Calculated properties

K₂NiF₂Br₂ in C2/m; r²SCAN (remark: without LO-TO splitting); highest zone-center phonon 468 cm-1
Pd₄AuCu in P4/mmm; PET-MAD-S 1.6 (machine-learned potential) (remark: without LO-TO splitting); highest zone-center phonon 225 cm-1